Q: What does DFT (r2SCAN) give for Ti2Nb3CrN6 (space group P3m1)?
A: The unit cell volume is 120.4 Å³ and the number of formula units Z is 1.

Task: estimate the PET-OMat-S (machine-learned potential) result for CrPdOSe (space group Pm) (remark: doubtful: it relaxed to a cell whose proportions differ from the given one's by over 8%).
Answer: volume of the unit cell 63.95 Å³ and number of atoms in the cell 4

Q: What does rVV10 give for Nb2PtNiCu2Al2 (space group P-4m2)?
A: The unit cell volume is 119.2 Å³ and the number of formula units Z is 1.

Q: What does DFT (r2SCAN) give for UCoGa (space group P-62m) (remark: doubtful)?
A: The volume of the conventional unit cell (Z = 3) is 149.7 Å³.